Computed values

intermetallic Rh4Sn3Bi [Pm]; r2SCAN; interband ε2 (0.5 eV): 18; interband ε2 (0.75 eV): 20; interband ε2 (1 eV): 36; interband ε2 (1.25 eV): 26; interband ε2 (1.5 eV): 23; interband ε2 (2 eV): 16
SrMgSbF [P4/nmm], at 600 K; r2SCAN; median free path (heat carriers): 7.7 nm; median speed (heat carriers): 2.1 km/s; median lifetime (heat carriers): 3.4 ps
I4/mmm Bi2O2Se(112) on P63/mmc WSe2(0001); r2SCAN+rVV10 with HSE06 band edges; valence offset (film less substrate): -0.174 eV; conduction offset (film less substrate): -0.641 eV
TlCu6O8I [Fm-3m]; r2SCAN; unscreened plasma energy of free electrons: 1.65 eV; sunlight absorbed by an opaque piece: 70 %; daylight through a 10 nm film: 47 %; mean interband ε2 from 800 to 2500 nm: 6.9